Crystal & Space group & Functional & Result \\
\hline
Ag2Al2SSe2Te & C2 & DFT (PBEsol) & conventional cell volume 391.2 Å³; number of atoms in the cell 16; volume per atom 24.45 Å³ \\
Co5Ge2Pd3Si2 & Pmm2 & DFT (PBE) & conventional cell volume 151.6 Å³; number of atoms in the cell 12; volume per atom 12.63 Å³ \\
CdHgSe3TeZn2 & Cm & Stillinger-Weber (force field) & conventional cell volume (16 atoms) 426.8 Å³ \\
BaBi2Hf & R-3m & DFT (PBEsol) & conventional cell volume (hexagonal axes, Z = 3) 393.9 Å³; volume per atom 32.82 Å³ \\
HgMg2SeTe2 & Imm2 & DFT (PBEsol) & conventional cell volume (12 atoms) 378.0 Å³ \\
Cd3O8Si2Sn & C2/m & DFT (PBEsol) & conventional cell volume (Z = 2) 383.4 Å³ \\
BaO6PbSn2 & P4/mmm & WC & conventional cell volume 140.9 Å³; number of atoms in the cell 10 \\
BaPd2Zn & Pmmn & DFT (PBEsol) & conventional cell volume (8 atoms) 181.0 Å³; volume per atom 22.63 Å³ \\
BaTi30Mo6N39 & P-31m & DFT (PBEsol) & conventional cell volume 760.8 Å³; number of formula units Z 1; volume per atom 10.01 Å³ \\
pyroxene-type iron metagermanate & - & DFT (PBEsol) & conventional cell volume 440.6 Å³; number of atoms in the cell 40 \\
VMoCrNi9 & R3m & DFT (PBE) & conventional cell volume (hexagonal axes, 36 atoms) 411.5 Å³; volume per atom 11.43 Å³ \\
AlLi2Pd & F-43m & r2SCAN meta-GGA & conventional cell volume (16 atoms) 224.7 Å³ \\
Be2S5Zn3 & R3m & DFT (PBEsol) & conventional cell volume (hexagonal axes, Z = 3) 516.5 Å³ \\
BiCaF8Sb & Cm & rVV10 & conventional cell volume (Z = 2) 342.2 Å³; volume per atom 15.55 Å³ \\
PtS & P42/mmc & PET-OMATPES (a learned potential that was trained on r2SCAN), at its own relaxed structure and not DFT's & conventional cell volume 74.68 Å³; number of atoms in the cell 4; volume per atom 18.67 Å³ \\
O15SrV10 & Cmce & r2SCAN+U & conventional cell volume 1112 Å³; number of atoms in the cell 104 \\
Al3Pt2 & P-3m1 & PW91 & conventional cell volume (5 atoms) 81.77 Å³ \\
AuCo5Sn2 & Amm2 & PET-OMat-S (machine-learned potential) & conventional cell volume 224.0 Å³; number of atoms in the cell 16 \\
GeMnTaV & F-43m & MACE-MPA-0 (machine-learned potential) & conventional cell volume (16 atoms) 228.3 Å³ \\
InSSb & C2/m & HSE06+D3 & conventional cell volume (Z = 4) 366.7 Å³ \\
CoNi3Si8 & Pm-3m & BEEF-vdW & conventional cell volume (Z = 1) 158.2 Å³ \\
Bi6Ge17Mg49Sb4 & F-43m & r2SCAN meta-GGA & conventional cell volume 7375 Å³; number of atoms in the cell 304 \\
Cl6InRbZn & P312 & PBEsol+D3 & conventional cell volume (Z = 1) 254.8 Å³; volume per atom 28.31 Å³ \\
magnesium niobate (MgNb2O6) & P-421m & SevenNet-0 (machine-learned potential) & conventional cell volume 217.2 Å³; number of atoms in the cell 18 \\